DFT results

amorphous Ge34Se46Te20 by r²SCAN+rVV10 (remark: a learned potential made the glass) → ⟨Z*⟩ of Ge 2.26 e, ⟨Z*⟩ of Se -1.42 e, ⟨Z*⟩ of Te -0.60 e
(Zr0.77Ge0.05Te0.18)O2 glass by r²SCAN+rVV10 (remark: a learned potential made the glass) → ⟨Z*⟩ of Ge 3.88 e, ⟨Z*⟩ of O -2.46 e, ⟨Z*⟩ of Te 4.29 e, ⟨Z*⟩ of Zr 5.17 e
(Hf0.88Si0.12)O2 glass by r²SCAN+rVV10 (remark: a learned potential made the glass) → ⟨Z*⟩ of Hf 4.99 e, ⟨Z*⟩ of O -2.40 e, ⟨Z*⟩ of Si 3.55 e
amorphous Si55Al36Zr9 oxide by r²SCAN+rVV10 (remark: a learned potential made the glass) → ⟨Z*⟩ of Al 2.68 e, ⟨Z*⟩ of O -1.72 e, ⟨Z*⟩ of Si 3.21 e, ⟨Z*⟩ of Zr 4.42 e
Si-Al-Zr-O glass (cation ratio Si:Al:Zr = 56:32:12) by r²SCAN+rVV10 (remark: a learned potential made the glass) → ⟨Z*⟩ of Al 2.74 e, ⟨Z*⟩ of O -1.76 e, ⟨Z*⟩ of Si 3.28 e, ⟨Z*⟩ of Zr 4.32 e
Al-Mg-Zr-O glass (cation ratio Al:Mg:Zr = 60:34:6) by r²SCAN+rVV10 (remark: a learned potential made the glass) → ⟨Z*⟩ of Al 2.70 e, ⟨Z*⟩ of Mg 2.01 e, ⟨Z*⟩ of O -1.89 e, ⟨Z*⟩ of Zr 4.55 e
amorphous Hf66Si25Al9 oxide by r²SCAN+rVV10 (remark: a learned potential made the glass) → ⟨Z*⟩ of Al 2.99 e, ⟨Z*⟩ of Hf 4.82 e, ⟨Z*⟩ of O -2.21 e, ⟨Z*⟩ of Si 3.53 e
Sn-Si-In-O glass (cation ratio Sn:Si:In = 55:28:17) by r²SCAN+rVV10 (remark: a learned potential made the glass) → ⟨Z*⟩ of In 3.31 e, ⟨Z*⟩ of O -1.92 e, ⟨Z*⟩ of Si 3.40 e, ⟨Z*⟩ of Sn 3.96 e
amorphous Si47B29Al16Ge8 oxide by r²SCAN+rVV10 (remark: a learned potential made the glass) → ⟨Z*⟩ of Al 2.71 e, ⟨Z*⟩ of B 2.21 e, ⟨Z*⟩ of Ge 3.15 e, ⟨Z*⟩ of O -1.59 e, ⟨Z*⟩ of Si 3.20 e
Sn-Zn-Ga-O glass (cation ratio Sn:Zn:Ga = 38:36:26) by r²SCAN+rVV10 (remark: a learned potential made the glass) → ⟨Z*⟩ of Ga 2.98 e, ⟨Z*⟩ of O -2.05 e, ⟨Z*⟩ of Sn 4.00 e, ⟨Z*⟩ of Zn 2.21 e
Hf-Sr-O glass (cation ratio Hf:Sr = 75:25) by r²SCAN+rVV10 (remark: a learned potential made the glass) → ⟨Z*⟩ of Hf 4.74 e, ⟨Z*⟩ of O -2.40 e, ⟨Z*⟩ of Sr 2.62 e